DFT results

Li2HgSiSe4 (Ama2); DFT (PBEsol); compression modulus 35 GPa
MgSc2S4 (C2/m); r2SCAN meta-GGA; compression modulus 84 GPa
LiScS2 (lithium scandium sulfide) (R-3m, #166); r2SCAN+rVV10; compression modulus 61 GPa
intermetallic RhIr (R-3m, #166); r2SCAN meta-GGA; compression modulus 333 GPa
In3Bi3TeSe5 (Cm, #8); DFT (PBEsol); compression modulus 34 GPa
YCrF6 (Fm-3m); r2SCAN+U; compression modulus 96 GPa
intermetallic BaAu2ZnAl (I-4m2, #119); r2SCAN meta-GGA; compression modulus 59 GPa
double perovskite Sr2YBiO6; r2SCAN meta-GGA; compression modulus 130 GPa
Cu6AuSi (P-6m2); r2SCAN meta-GGA; compression modulus 162 GPa
CsAuTe (cesium gold telluride) (Pmma, #51); r2SCAN+rVV10; compression modulus 17 GPa
intermetallic Ca2Ag3AuGa4 (P-4m2, #115); r2SCAN meta-GGA; compression modulus 70 GPa
PrIr2B2 (praseodymium iridium boride) (Fddd, #70); r2SCAN meta-GGA; compression modulus 202 GPa
intermetallic Co5Ir2 (C2/m, #12); r2SCAN meta-GGA; compression modulus 226 GPa
intermetallic Y2Pt2Zn (Immm, #71); r2SCAN meta-GGA; compression modulus 119 GPa
intermetallic MgRh2 (Fd-3m, #227); MACE-MPA-0 (machine-learned potential); compression modulus 133 GPa
intermetallic Ta2VMo3 (P4/mmm, #123); r2SCAN meta-GGA; compression modulus 238 GPa